First-principles data

Rb3Dy3TeS8 (R-3m) was studied in r²SCAN+rVV10, where its effective mass of holes in the a–b plane equals 0.83 m_0 and its c-axis hole effective mass equals 9.8 m_0.
Sr$_7$H$_{12}$Cl$_2$ (P$\bar{6}$, #174) was studied in r²SCAN, where its effective mass of holes in the a–b plane equals 24 m_0 and its c-axis hole effective mass equals 1.7 m_0.
C$_{12}$H$_8$CdN$_2$O$_3$S$_2$ (P$\bar{1}$, #2) was studied in r²SCAN+rVV10, where its hole effective mass m$_h$* at 23° from [100] equals 7.6 m_0, its hole mass 15° off [01$\bar{1}$] equals 19 m_0 and its hole mass 10° off [1$\bar{1}$$\bar{1}$] equals 29 m_0.
Within r²SCAN, Ag3IrF7 (Cm) is found to have a hole effective mass along the b axis of 2.9 m_0, a m* of holes at 13° from the c-axis of 3.3 m_0 and a m* of holes at 13° from the normal to (100) of 13 m_0.
Within r²SCAN+rVV10, HgZnSe$_2$ (I$\bar{4}$2d, #122) is found to have an effective mass of holes in the a–b plane of 0.63 m_0 and a c-axis hole effective mass of 0.59 m_0.
Rb$_3$KBr$_4$ (Cmmm, #65) was studied in r²SCAN+rVV10, where its c-axis hole effective mass equals 3.0 m_0, its a-axis hole effective mass equals 3.0 m_0 and its hole effective mass along the b axis equals 3.2 m_0.
GdPSe$_3$S (P$\bar{1}$, #2) was studied in r²SCAN+rVV10, where its hole mass 2° off the (010) normal equals 1.1 m_0, its hole mass 19° off [101] equals 2.1 m_0 and its hole mass 23° off [10$\bar{1}$] equals 11 m_0.
Within r²SCAN+rVV10, K2NaInI4 (P2/m) is found to have a hole effective mass at 4° from the normal to the ab plane of 0.80 m_0, a hole effective mass along the b axis of 3.5 m_0 and a hole effective mass m$_h$* at 4° from [100] of 5.1 m_0.
BaAgAsTe3 (P21/m) was studied in r²SCAN+rVV10, where its hole effective mass along the b axis equals 0.26 m_0, its hole effective mass m$_h$* at 4° from [100] equals 1.2 m_0 and its hole effective mass at 4° from the normal to the ab plane equals 4.3 m_0.
LiTlPm$_2$S$_4$ (Cmcm, #63) was studied in r²SCAN+rVV10, where its a-axis hole effective mass equals 0.55 m_0, its hole effective mass along the b axis equals 1.1 m_0 and its c-axis hole effective mass equals 2.8 m_0.
Within r²SCAN+rVV10, KAgSe (P4/nmm, #129) is found to have an effective mass of holes in the a–b plane of 0.60 m_0.
RbScCr2O8 (Pnma) was studied in r²SCAN, where its hole effective mass along the b axis equals 3.2 m_0 and its c-axis hole effective mass equals 44 m_0.
NaY(PO$_4$)F (C2/m, #12) was studied in r²SCAN, where its hole effective mass at 21° from the normal to the ab plane equals 4.1 m_0, its hole effective mass along the b axis equals 13 m_0 and its hole mass 10° off [10$\bar{1}$] equals 17 m_0.
ScVO$_4$ (P2/c, #13) was studied in r²SCAN, where its hole effective mass m$_h$* at 4° from [100] equals 0.76 m_0, its hole effective mass at 4° from the normal to the ab plane equals 2.4 m_0 and its hole effective mass along the b axis equals 14 m_0.
Within r²SCAN+rVV10, KCuTcCl$_6$ (P$\bar{3}$1c, #163) is found to have an effective mass of holes in the a–b plane of 22 m_0.
MgAl$_2$Se$_4$ (P$\bar{4}$2m, #111) was studied in r²SCAN+rVV10, where its effective mass of holes in the a–b plane equals 0.85 m_0 and its c-axis hole effective mass equals 25 m_0.